Calculated properties

[RPBE] cubic BaCuGa (space group P2₁3, #198): E_ads(N) from RPBE = -0.06 eV
[RPBE] YRh2 (space group P63/mmc): E_ads(N) from RPBE = -0.71 eV
[RPBE] rhombohedral CeY₃Pa₄C₈ (01-12) surface (space group R-3m, #166): E_ads(N) from RPBE = -1.27 eV
[RPBE] orthorhombic Sc₄Sb₃Te (space group Cmmm, #65): E_ads(N) from RPBE = 0.37 eV
[RPBE] hexagonal CrCoP (11-21) surface (space group P-62m, #189): E_ads(N) from RPBE = -0.15 eV